Calculated properties

Within SCAN+rVV10, RuPdSi2 [Fm-3m] (on the lattice of RuPdGa2) is found to have a D(E) averaged from about 0.2 eV below to about 0.2 eV above EF of 0.874 states/eV per atom and an average band velocity magnitude at EF of 3.973 10⁵ m/s.

Within HSE06, VW2CN2 [C2, no. 5] (at 10 GPa) is found to have a D(E) averaged from about 0.2 eV below to about 0.2 eV above EF of 0.274 states/eV per atom.